Simulation summary

- Y5Co2Sn (I4/mcm): r²SCAN Y 4d PDOS at E_F (states/eV/Y atom) 0.49, Co 3d PDOS at E_F (states/eV/Co atom) 0.20, Sn 5s PDOS at E_F (states/eV/Sn atom) 0.009, Sn 5p PDOS at E_F (states/eV/Sn atom) 0.23
- BaIn3Bi (#107): r2SCAN+rVV10 Ba 5d PDOS at E_F (states/eV/Ba atom) 0.26, In 5s PDOS at E_F (states/eV/In atom) 0.12, In 5p PDOS at E_F (states/eV/In atom) 0.25, Bi 6s PDOS at E_F (states/eV/Bi atom) 0.041, Bi 6p PDOS at E_F (states/eV/Bi atom) 0.34
- Ru5Ir7 (Cm): r²SCAN Ru 4d PDOS at E_F (states/eV/Ru atom) 1.01, Ir 5d PDOS at E_F (states/eV/Ir atom) 0.78
- BaGeP (P21/m): r2SCAN+rVV10 Ba 5d PDOS at E_F (states/eV/Ba atom) 0.22, Ge 4s PDOS at E_F (states/eV/Ge atom) 0.057, Ge 4p PDOS at E_F (states/eV/Ge atom) 0.38, P 3p PDOS at E_F (states/eV/P atom) 0.51
- MgFe4Sn6 (I-42m): r²SCAN Fe 3d PDOS at E_F (states/eV/Fe atom) 0.64, Sn 5s PDOS at E_F (states/eV/Sn atom) 0.047, Sn 5p PDOS at E_F (states/eV/Sn atom) 0.25
- Ca3Rh7B2 (#166): r²SCAN Ca 3d PDOS at E_F (states/eV/Ca atom) 0.16, Rh 4d PDOS at E_F (states/eV/Rh atom) 0.82, B 2p PDOS at E_F (states/eV/B atom) 0.20
- Y3IrPt2In2Sn (#38): r²SCAN Y 4d PDOS at E_F (states/eV/Y atom) 0.87, Ir 5d PDOS at E_F (states/eV/Ir atom) 0.55, Pt 5d PDOS at E_F (states/eV/Pt atom) 0.18, In 5s PDOS at E_F (states/eV/In atom) 0.023, In 5p PDOS at E_F (states/eV/In atom) 0.69, Sn 5s PDOS at E_F (states/eV/Sn atom) 0.022
- HfPdAu (#129): r²SCAN Hf 5d PDOS at E_F (states/eV/Hf atom) 0.47, Pd 4d PDOS at E_F (states/eV/Pd atom) 0.093, Au 5d PDOS at E_F (states/eV/Au atom) 0.035
- Sr6Ti3MoO14 (#25): r2SCAN+U Sr 4d PDOS at E_F (states/eV/Sr atom) 0.004, Ti 3d PDOS at E_F (states/eV/Ti atom) 0.002, Mo 4d PDOS at E_F (states/eV/Mo atom) 0.43, O 2p PDOS at E_F (states/eV/O atom) 0.014
- Co2PtSi4 (#166): r²SCAN Co 3d PDOS at E_F (states/eV/Co atom) 0.65, Pt 5d PDOS at E_F (states/eV/Pt atom) 0.26, Si 3p PDOS at E_F (states/eV/Si atom) 0.26
- Sc4AgIn (#12): r²SCAN Sc 3d PDOS at E_F (states/eV/Sc atom) 0.53, Ag 4d PDOS at E_F (states/eV/Ag atom) 0.058, In 5s PDOS at E_F (states/eV/In atom) 0.018, In 5p PDOS at E_F (states/eV/In atom) 0.23
- La3In2Al (#164): r²SCAN La 5d PDOS at E_F (states/eV/La atom) 0.44, La 4f PDOS at E_F (states/eV/La atom) 0.050, In 5s PDOS at E_F (states/eV/In atom) 0.033, In 5p PDOS at E_F (states/eV/In atom) 0.15, Al 3p PDOS at E_F (states/eV/Al atom) 0.18